{"compound": "monoclinic Ca7CoO12Pt2", "space_group": "C2, No. 5", "method": "PBE+U", "unit cell volume (Z = 2) [Å³]": 564.1}
{"compound": "triclinic Ag5Au4Sb", "space_group": "P-1, No. 2", "method": "r2SCAN", "unit cell volume [Å³]": 181.3, "number of formula units Z": 1}
{"compound": "monoclinic Br2Cl2Ge", "space_group": "C2/c, No. 15", "method": "PET-OMat-S+D3(BJ) (machine-learned potential)", "unit cell volume [Å³]": 650.3, "number of atoms in the cell": 20}
{"compound": "monoclinic Na4O3Sn", "space_group": "Cc, No. 9", "method": "r2SCAN", "unit cell volume (Z = 4) [Å³]": 528.6, "volume per atom [Å³]": 16.52}
{"compound": "cubic perovskite HfO3Sr", "method": "LDA", "unit cell volume [Å³]": 67.45, "number of atoms in the cell": 5}
{"compound": "cubic Na8S3Se", "space_group": "Pm-3m, No. 221", "method": "PET-MAD-S 1.6+D3(BJ) (machine-learned potential)", "unit cell volume [Å³]": 275.9, "number of formula units Z": 1}
{"compound": "trigonal Ca2Ga2S5", "space_group": "P-3m1, No. 164", "method": "HSE06+D3", "unit cell volume [Å³]": 204.8, "number of formula units Z": 1}
{"compound": "HfNb3N2", "space_group": "P4mm", "method": "r2SCAN", "unit cell volume (Z = 1) [Å³]": 81.98}
{"compound": "tetragonal PdRh2Y2", "space_group": "P4/mbm, No. 127", "method": "r2SCAN", "unit cell volume [Å³]": 196.3, "number of atoms in the cell": 10}
{"compound": "MnFeBr6", "space_group": "C2/c", "method": "r2SCAN+U+rVV10", "unit cell volume [Å³]": 885.4, "number of formula units Z": 4}
{"compound": "tetragonal HfO8Si2Zr", "space_group": "I-4m2, No. 119", "method": "PBE", "unit cell volume [Å³]": 265.6, "number of atoms in the cell": 24, "volume per atom [Å³]": 11.07}
{"compound": "CaInI3", "space_group": "Cmcm", "method": "r2SCAN", "unit cell volume (20 atoms) [Å³]": 804.4}
{"compound": "tetragonal AlGaPoTe4", "space_group": "I-4, No. 82", "method": "SCAN+rVV10", "unit cell volume (14 atoms) [Å³]": 449.9, "volume per atom [Å³]": 32.14}
{"compound": "alpha-PbO2-type SnO2", "space_group": "Pbcn", "method": "PBE", "unit cell volume [Å³]": 148.5, "number of atoms in the cell": 12}
{"compound": "orthorhombic Mo2NbP4Ta", "space_group": "Pmm2, No. 25", "method": "LDA", "unit cell volume (8 atoms) [Å³]": 117.2}
{"compound": "hexagonal Pd2Si", "space_group": "P-62m, No. 189", "method": "r2SCAN", "unit cell volume [Å³]": 127.0, "number of atoms in the cell": 9, "volume per atom [Å³]": 14.11}
{"compound": "orthorhombic BrI5La2", "space_group": "Amm2, No. 38", "method": "SevenNet-l3i5+D3(BJ) (machine-learned potential)", "unit cell volume [Å³]": 590.6, "number of formula units Z": 2}
{"compound": "cubic CsI6MnRb", "space_group": "F-43m, No. 216", "method": "MS0", "unit cell volume [Å³]": 1540, "number of atoms in the cell": 36}
{"compound": "hexagonal AgAlZr", "space_group": "P-62m, No. 189", "method": "PBEsol", "unit cell volume [Å³]": 164.8, "number of atoms in the cell": 9, "volume per atom [Å³]": 18.31}
{"compound": "tetragonal AsNi5Pb", "space_group": "P4/mmm, No. 123", "method": "HSE06", "unit cell volume [Å³]": 91.93, "number of atoms in the cell": 7}
{"compound": "tetragonal MgSb3Sc3Te", "space_group": "P4/mmm, No. 123", "method": "r2SCAN", "unit cell volume [Å³]": 205.9, "number of atoms in the cell": 8}
{"compound": "Pa3B2C4", "space_group": "Immm", "method": "r2SCAN", "unit cell volume (Z = 2) [Å³]": 231.7, "volume per atom [Å³]": 12.87}
{"compound": "tetragonal Ga2NbO8P", "space_group": "P-4, No. 81", "method": "HSE06", "unit cell volume (Z = 1) [Å³]": 226.6}
{"compound": "Mg2Zn3S2Se3", "space_group": "R3m", "method": "r2SCAN", "unit cell volume (hexagonal axes, 30 atoms) [Å³]": 682.4, "volume per atom [Å³]": 22.75}